{"formula": "Ca2SrS3", "sg": "Immm, No. 71", "case": "at 300 K", "xc": "r2SCAN", "lattice thermal conductivity (a) [W/(m K)]": 10, "lattice thermal conductivity (b) [W/(m K)]": 10, "lattice thermal conductivity (c) [W/(m K)]": 7.8}
{"formula": "In(O2)F4", "sg": "C2/m", "xc": "r²SCAN+rVV10", "electrons per atom (filled shells, F 2p)": 5.6, "band centre from the valence band top (filled shells, F 2p) [eV]": -1.77}
{"formula": "Sn2CoLa4", "sg": "P2_1/m, No. 11", "xc": "r2SCAN", "plasma frequency [eV]": 1.75, "rms Fermi velocity [×10⁵ m/s]": 2.71, "resistivity times mean free path [×10⁻¹⁶ Ω m²]": 47.0, "lowest plasma frequency [eV]": 1.57, "highest plasma frequency [eV]": 1.96, "resistivity times mean free path along best axis [×10⁻¹⁶ Ω m²]": 36.2}
{"formula": "IrZr6Ge2", "sg": "P-62m, No. 189", "xc": "r2SCAN", "resistivity times mean free path along worst axis [×10⁻¹⁶ Ω m²]": 22.4}